DFT results

PBEsol gives Li₄BaP₂ [R-3m] a lowest optical phonon at the zone centre (negative if imaginary) of 91.16 cm⁻¹, a mean electronic relative permittivity of 8.560 and a long-wavelength refractive index (mean over directions) of 2.926.
MACE-MPA-0 (machine-learned potential) predicts that Ta2V3 [Fmmm] has a lowest optical phonon at the zone centre (negative if imaginary) of 68.86 cm⁻¹.